Computed values

CoNiSr2O6 in I4/mmm by r²SCAN+U => magnetic moment 3.13 μB/formula unit
Zn6Si5O16 in I-43m by r²SCAN => net moment 0.00 μB/formula unit
MnFe in R-3m by r²SCAN => total spin moment 4.5 μB/formula unit
Ag6VBa in C2/m by r²SCAN => net moment per formula unit 0.00 μB
WMoSc2Mg2O8 in C2/m by GGA-PBEsol (remark: not the ground state; doubtful: a reported test of magnetic order or of stability may not show what is said of it) => magnetic moment 0.03 μB per formula unit
AuAgBa2As2 in P-3m1 by HSE => total magnetic moment per formula unit 0.00 μB
Nb11Ag3CaO30 in R3 by r²SCAN => total spin moment per formula unit 0.00 μB
Ga4Mn3PdY2 in P-4m2 by optB88-vdW+SOC (remark: another spin order may be lower) => net moment per formula unit 9.60 μB
In2MgCl6 in R3 by r²SCAN+rVV10 => magnetic moment per formula unit 0.00 μB
TiIrGe in F-43m by r²SCAN => total spin moment 0.88 μB per formula unit
AlGaHgGeP4 in P2_1 by HSE => total magnetic moment per formula unit 0.00 μB
CuGeO3 in P2/m by r²SCAN+U+rVV10 => magnetic moment per formula unit 0.00 μB